First-principles data

r2SCAN+rVV10 shifted to the HSE06 gap gives CsAg2PSe4 (space group I222) a theoretical onset energy in excess of the band gap Eg of 1.03 eV, an absorption threshold for vertical transitions at α = 10 μm⁻¹ of 3.30 eV, an α_dir(589 nm) of 0.20 per μm and a photovoltaic efficiency limit of a 0.5 μm film from direct optical transitions of 9.3 %.
PBEsol+SOC predicts that HfNi2Si2 (space group I4/mmm) has a plasma energy ħω_p of 5.4 eV, a square root of the mean-square Fermi velocity of 0.55 ×10⁶ m/s, a logarithmic moment ωln of the Eliashberg function of 19 meV, a λ-weighted rms phonon frequency √⟨ω²⟩ of 25 meV, a product λ⟨ω²⟩ of electron-phonon coupling strength and mean-square phonon energy of 180 meV² and a phonon energy ħω where cumulative λ(ω) reaches λ/2 of 16 meV.
r2SCAN+SOC gives Zr2Ga (space group P6_3/mmc) a density of states N(E) averaged over approximately EF ± 0.4 eV of 0.878 states/eV per atom.
DFT-r2SCAN gives TiPdCu2 (space group Pmmn) an unscreened free-carrier plasma energy ħω_p of 3.71 eV, a minimum principal-axis bare plasma energy ħω_p,min of 2.94 eV, a lowest plasmon energy ħω_pl of 10.90 eV, a solar absorptance αs (opaque) of 44 %, a T_lum (film thickness 10 nm) of 21 % and an energy width ΔE of the hyperbolic window of 0.00 eV.
r2SCAN+rVV10 shifted to the HSE06 gap gives KNa2Sn2Cl7 (space group Imm2) a theoretical onset energy in excess of the band gap Eg of 0.00 eV, an absorption threshold for vertical transitions at α = 10 μm⁻¹ of 3.02 eV, an α_dir(589 nm) of 0.00 per μm and a photovoltaic efficiency limit of a 0.5 μm film from direct optical transitions of 12.5 %.
r2SCAN+rVV10 gives AgPbBrCl2 (space group P2_1/m) an average Bader charge of Ag of 0.50 e, an average Bader charge of Pb of 1.31 e, an average Bader charge of Br of -0.54 e and an average Bader charge of Cl of -0.63 e.
r2SCAN+SOC predicts that V6Fe5Ni (space group Immm) has a magnetocrystalline anisotropy constant of 0.082 MJ/m³, a magnetic anisotropy energy (MAE) of 0.0065 meV per magnetic atom and a spin contribution to the magnetization of 0.09 T.
DFT-PBEsol gives TaHfSi (space group Fmmm) (on the lattice of TaNbSi) an electron-phonon resistivity at 300 K of 21.9 μΩ-cm.
HISS predicts that the (100) CaAg2SiSe4 surface (space group I222) (14.1 Å film) has a surface EA of 4.29 eV.
r2SCAN+rVV10 predicts that FrAuSiS3 (space group C2/m) has a m*h,b of 1.1 m_e, a mh* (11° from c) of 1.2 m_e and a mh* (11° from a*) of 1.3 m_e.
r2SCAN+rVV10 gives hexagonal Sc2O2S (0001)/cubic PbS (100) a work of separation of 0.451 J m⁻², a shortest interatomic distance across the interface of 2.76 angstrom and an interfacial dipole of 0.261 eV.
r2SCAN+SOC predicts that MoIr4Cu3Al4 (space group C2) (remark: doubtful: it includes the strain energy of another functional's geometry) has an E_form of -0.34 eV/atom.
DFT-HSE06 predicts that the sodium-gallium pair (Na(i)–Ga(Si)) in alpha-quartz SiO2 (remark: the host may rearrange around Ga_Si–Na_i(-2); Ga_Si–Na_i(-2) may not be converged; some electrons of Ga_Si–Na_i(-2) may be the host's own; the host may rearrange around Na_i(-1)) has a binding energy of the complex (Fermi energy at the conduction band edge, isolated defects minus complex) of 0.52 eV.
DFT-r2SCAN gives Rb2Li5B7O14 (space group Ama2) an E_hull of 0.0 meV per atom, an E_coh per atom of 5.83 eV/atom and a crystallographic density Dx of 2.75 g cm⁻³.
r2SCAN+U gives CoMnAlO4 (space group P4_122) (at 300 K) a phonon thermal conductivity in the a direction inside one 100 nm grain of 8.6 W m⁻¹ K⁻¹, a single-grain lattice thermal conductivity κl (b axis, 100 nm grain) of 8.6 W m⁻¹ K⁻¹ and a c-axis lattice thermal conductivity of a single 100 nm grain of 7.5 W m⁻¹ K⁻¹.
DFT-r2SCAN gives Sc2NbC2 (space group C2/c) a reflectance at 450 nm of 35 %, a reflectance at 550 nm of 37 %, a reflectance at 633 nm of 38 % and a reflectance at 650 nm of 39 %.